trigonal Na2LiIrH6 in P-3m1 by r2SCAN -> energy above the convex hull 0.0 meV/atom, cohesive energy E_c 2.98 eV per atom, crystallographic density D_x 3.57 g/cc, energy of formation including the spin-orbit interaction -0.495 eV per atom
trigonal CsNaNpF6 in P-31c by r2SCAN+U -> energy above the convex hull 47 meV/atom, crystallographic density D_x 4.18 g/cc
LiLa5Si4ON10 in P1 by r2SCAN -> energy above the convex hull 0.0 meV/atom, cohesive energy E_c 6.02 eV per atom, crystallographic density D_x 5.60 g/cc
orthorhombic RbBi(SCN)4 in P2_12_12 by r2SCAN -> energy above the convex hull 250 meV/atom, cohesive energy E_c 4.62 eV per atom, crystallographic density D_x 3.02 g/cc, energy of formation including the spin-orbit interaction 0.016 eV per atom